DFT results

VCuAg2Te4 (P-42m, No. 111) by PET-OMat-S (machine-learned potential) => volume of the conventional unit cell (Z = 1) 249.4 Å³
Al3AsSb2 (I-4m2, No. 119) by r2SCAN => volume of the conventional unit cell 326.5 Å³, number of formula units Z 2, volume per atom 27.21 Å³
CdLaSi (P6_3/mmc, No. 194) by PBEsol => volume of the conventional unit cell (Z = 2) 144.4 Å³
FeNi (P-6m2, No. 187) by rev-vdW-DF2 => volume of the conventional unit cell (2 atoms) 21.95 Å³
MoRuScO6 (C2, No. 5) by r2SCAN => volume of the conventional unit cell 200.9 Å³, number of formula units Z 2
Bi3HgMg3Cs (Pmm2, No. 25) by r2SCAN+rVV10 => volume of the conventional unit cell 263.3 Å³, number of formula units Z 1
Al7As5Sb2 (I-4m2, No. 119) by GFN1-xTB (tight binding) => volume of the conventional unit cell (28 atoms) 635.6 Å³, volume per atom 22.70 Å³
SnIn2Cu4 (R-3m, No. 166) by r2SCAN => volume of the conventional unit cell (hexagonal axes, Z = 3) 368.3 Å³
Ti3HfN4 (Pm-3m, No. 221) by r2SCAN => volume of the conventional unit cell 80.96 Å³, number of atoms in the cell 8
Cu3Rb2F8 (C2/m, No. 12) by r2SCAN+U => volume of the conventional unit cell (26 atoms) 423.8 Å³
Ni2Fe (Pmmm, No. 47) by MACE-MPA-0 (machine-learned potential) => volume of the conventional unit cell (6 atoms) 67.59 Å³
V4MgO5 (C2/m, No. 12) by r2SCAN => volume of the conventional unit cell 194.2 Å³, number of atoms in the cell 20, volume per atom 9.710 Å³
Sn5S3Te2 (I4/mmm) by LDA => volume of the conventional unit cell 521.4 Å³, number of formula units Z 2, volume per atom 26.07 Å³
Sr3BaSi8 (R32, No. 155) by PET-OMAD-S (machine-learned potential) => volume of the conventional unit cell (hexagonal axes, 36 atoms) 838.4 Å³, volume per atom 23.29 Å³
AlNO4 (P2_1, No. 4) by HISS+SOC => volume of the conventional unit cell 133.1 Å³, number of atoms in the cell 12
FeGaB (Cmcm) by r2SCAN => volume of the conventional unit cell 1766 Å³, number of formula units Z 52
Be5Te3Se2 (I-4m2, No. 119) by r2SCAN => volume of the conventional unit cell 409.6 Å³, number of atoms in the cell 20, volume per atom 20.48 Å³
CaBa2SeO6 (Fm-3m, No. 225) by r2SCAN => volume of the conventional unit cell 553.9 Å³, number of formula units Z 4
In2AuZr (P4/mmm, No. 123) by PBEsol => volume of the conventional unit cell (4 atoms) 80.20 Å³
In3Al2P2As3 (Cm) by PBEsol => volume of the conventional unit cell (20 atoms) 497.6 Å³
PbRbBr3 (Cmcm, No. 63) by r2SCAN+rVV10 => volume of the conventional unit cell (20 atoms) 707.8 Å³
Al4Hf2C5 (R-3m, No. 166) by r2SCAN => volume of the conventional unit cell (hexagonal axes) 389.7 Å³, number of formula units Z 3
Al4GaAs5 (R3m, No. 160) by PBE => volume of the conventional unit cell (hexagonal axes, 30 atoms) 707.7 Å³
Al2CuNi (P4/mmm, No. 123) by PET-OMat-S (machine-learned potential) => volume of the conventional unit cell 50.31 Å³, number of atoms in the cell 4
SbAsSSe2 (Cm, No. 8) by r2SCAN+D4 => volume of the conventional unit cell (30 atoms) 751.0 Å³
NbLiO3 (Cmcm, No. 63) by RPBE => volume of the conventional unit cell 297.4 Å³, number of atoms in the cell 20, volume per atom 14.87 Å³
Cu3BiTe4 (Fmm2) by MACE-MPA-0 (machine-learned potential) => volume of the conventional unit cell (Z = 4) 943.7 Å³
GaInAsSb (P3m1, No. 156) by PBE0 => volume of the conventional unit cell 113.5 Å³, number of formula units Z 1, volume per atom 28.38 Å³
Ta4Zr3Ca2C8 (P-3m1, No. 164) by r2SCAN => volume of the conventional unit cell 228.8 Å³, number of atoms in the cell 17
TlMnO4H3 (P-1, No. 2) by r2SCAN+U+rVV10 => volume of the conventional unit cell (18 atoms) 200.0 Å³, volume per atom 11.11 Å³
VTa5C6 (C2/m) by PBEsol => volume of the conventional unit cell 256.4 Å³, number of formula units Z 2
CrK2O3 (Cmce, No. 64) by PBE+U => volume of the conventional unit cell (48 atoms) 862.6 Å³